DFT results

When Pd5Si (space group Cm) is calculated with r²SCAN, the bulk modulus is 160 GPa.
When Ru2ZnSi (space group Fm-3m) is calculated with r²SCAN, the bulk modulus is 251 GPa.
We ran GGA-PBEsol on TaNiSi (space group C2/m) and found that its bulk modulus is 234 GPa.
When Ba3SbO (space group Pm-3m) is calculated with r2SCAN+rVV10, the bulk modulus is 46 GPa.
We ran r2SCAN+rVV10 on AgInSnTe4 (space group I-4) and found that its bulk modulus is 29 GPa.
We ran r²SCAN on B20 PtAl (space group P213) and found that its bulk modulus is 204 GPa.
We ran r2SCAN+rVV10 on SrThBr6 (space group Pmma) and found that its bulk modulus is 29 GPa.
We ran r²SCAN on MnCu2Ag (space group Fm-3m) and found that its bulk modulus is 122 GPa.
When Hf5C4N (space group Immm) is calculated with r²SCAN, the bulk modulus is 253 GPa.
We ran r2SCAN+rVV10 on Sr2GaSe4 (space group P21/c) and found that its bulk modulus is 39 GPa.
When FeIr2 (space group Immm) is calculated with r²SCAN, the bulk modulus is 279 GPa.
When K2CdCl4 (space group C2/m) is calculated with PET-OMAD-S (machine-learned potential), the bulk modulus is 16 GPa.